type-II clathrate Si; DFT (r2SCAN); electrons per atom (filled shells, Si 3p): 2.8; band centre from the valence band top (filled shells, Si 3p): -2.70 eV